Q: What does r2SCAN give for the (0 0 1) surface plane of CaPt3P [P4/nmm] (outermost layer Pt, subsurface 2 Ca and, on the other side, outermost layer P, subsurface 4 Pt)?
A: The average surface energy of the two slab faces is 1.45 J/m2 and the average isotropic surface stress (positive = tensile) is 1.2 N/m.